Computed values

crystal, symmetry, method, remark, formation energy [eV/atom], measured
antiperovskite OPbSr₃, "Pm3̄m, no. 221", DFT (r2SCAN), -, -1.67, -
AlB₂Ir₄RhSc₂, "P4/mbm, no. 127", DFT (r2SCAN), -, -1.01, -
ordered NiGe₀.₅Si₀.₅, "Pmn2₁, no. 31", PET-OMat-S (machine-learned potential), -, -0.38, -
Cu2AlBS4, Pc, r²SCAN+rVV10, -, -0.70, -
SiO2, R32, r²SCAN0, -, -3.06, "SiO2 (alpha quartz, P3121): formation enthalpy = -910.94 kJ/mol"
NaNbO₆V₂, "C2/m, no. 12", r²SCAN+U, -, -2.62, -
Cu₃Li₃O₈V₂, "Pm, no. 6", DFT (r2SCAN), -, -1.95, -
N₄NbZr₃, "Pm3̄m, no. 221", PET-OMat-S (machine-learned potential), -, -1.59, -
cubic Ba₂BiO₆Ta, "Fm3̄m, no. 225", hybrid DFT (HSE06), -, -2.56, -
LiCrF5, P21/c, r²SCAN+U, -, -2.82, -
Li₅RbSe₃, "P3̄m1, no. 164", DFT (r2SCAN), -, -1.32, -
HgO₆Sb₂, "P3̄1m, no. 162", DFT (r2SCAN), -, -1.28, -
NdNiSb, "P6₃/mmc, no. 194", r²SCAN+rVV10, -, -0.93, -
Br₆CsMnW, "Pmma, no. 51", r²SCAN+U+rVV10, -, -1.14, -
I₄Na₂Pb, "Cmmm, no. 65", r²SCAN+rVV10, -, -1.15, -
BH₄K, "P6₃mc, no. 186", r²SCAN+rVV10, -, -0.45, "BH4K (cubic, Fm-3m): formation enthalpy = -227 kJ/mol"
Sr6O3N2, C2/m, DFT (PBE), -, -1.66, -
F₄GeO₃S, "C2, no. 5", DFT (r2SCAN), -, -1.94, -
PdInSb, F-43m, r²SCAN+rVV10, -, -0.40, -
Al₈Fe₉Gd₂, "R3̄m, no. 166", DFT (r2SCAN), -, -0.31, -
CaHf₂O₇Sr₂, "I4mm, no. 107", vdW-DF-cx, doubtful: it includes the strain energy of another functional's geometry, -3.54, -
Li₄MoO₅, "Cc, no. 9", DFT (r2SCAN), -, -2.27, -
Ba₂NbO₆Tl, "C2/m, no. 12", hybrid DFT (HSE06), -, -2.41, -
SnTe₂, "I4/mcm, no. 140", r²SCAN+rVV10, -, -0.11, -
F₂O₇V₈, "R3̄m, no. 166", r²SCAN+U+rVV10, -, -2.27, -
DyInPt₄, "F4̄3m, no. 216", DFT (PBE), -, -0.80, -
BiBrI₅V, "Cc, no. 9", r²SCAN+rVV10, -, -0.65, -
AlB₄Os₃Ru₂, "Pmmm, no. 47", DFT (r2SCAN), -, -0.23, -
PrAg4Zn, F-43m, DFT (r2SCAN), -, -0.14, -
ordered ScGa₀.₅Al₀.₅O₃, "R3, no. 146", SevenNet-0 (machine-learned potential), -, -2.98, -
FeNi₂S₃, "R3̄, no. 148", DFT (r2SCAN), -, -0.46, -
RhSiSr, "P4/nmm, no. 129", DFT (PBE), -, -0.78, -